DFT results

Sr3Pu2HfAs6 (space group C2/m)
functional: r²SCAN+rVV10
V$_{zz}$ at the Hf nucleus: -0.83 ×10²¹ V/m²
η of the EFG at Hf: 0.46
magnitude of C$_Q$(Hf): 67.8 MHz
highest-frequency Hf NQR line: 14.2 MHz